Simulation summary

OFR2 predicts that Al6PtGe2 (P-62m) has a cell volume of 150.2 Å³, a number of formula units Z of 1 and a volume per atom of 16.69 Å³. r²SCAN gives ZnNi2LiB2 (Amm2) a cell volume of 121.8 Å³ and a number of formula units Z of 2.